DFT results

AuBr4Tl (C2/m, monoclinic)
functional: HISS+SOC
calculated E_g: 1.86 eV

AtLiNi2O6 (R3, rhombohedral)
functional: hybrid DFT (HSE06)
calculated E_g: 1.67 eV

AgCu3MgSc (R3m, rhombohedral)
functional: r2SCAN+D3(BJ)-ATM+SOC
calculated E_g: 0.00 eV

Ge2InNa (C2221, orthorhombic)
functional: HSE06 with spin-orbit coupling
calculated E_g: 0.58 eV

AuCuSn (I4/mmm, tetragonal), under uniaxial strain of +3% in the [110] direction
functional: DFT (PBEsol)
calculated E_g: 0.00 eV

C10H16N2O4 (P21/c)
functional: hybrid DFT (HSE06)
calculated E_g: 4.39 eV

SBr3Cl (Pmn21)
functional: hybrid DFT (HSE06)
calculated E_g: 2.92 eV

CrI6Nb (Cm, monoclinic)
functional: hybrid DFT (HSE06)
calculated E_g: 0.78 eV

Cl7Mn2Rb2Tl (I4/mmm, tetragonal)
functional: hybrid DFT (HSE06)
calculated E_g: 5.37 eV

Ag3Ni4W (I4/mmm, tetragonal), lattice fixed to that of WPt4Ag3
functional: HSEsol
calculated E_g: 0.00 eV

Cd2ZnAlSi2As5Se (P1)
functional: HSEsol
calculated E_g: 1.98 eV

BaMgO6PdPt (P-31m, trigonal)
functional: hybrid DFT (HSE06)
calculated E_g: 3.06 eV

beta-CuI (P-3m1, trigonal)
functional: HSE06+D3
calculated E_g: 2.96 eV
lab value: CuI (F-43m): band gap = 2.95 eV (298 K)

C6H14P4O4Te2 (P-1, triclinic)
functional: HSE06+D3(BJ)
calculated E_g: 1.13 eV

ZnTeS (S fraction 0.622) (F-43m, cubic), chemically disordered alloy
functional: hybrid DFT (HSE06)
calculated E_g: 2.17 eV

CeCsTe4 (P4/nbm, tetragonal)
functional: hybrid DFT (HSE06)
calculated E_g: 0.99 eV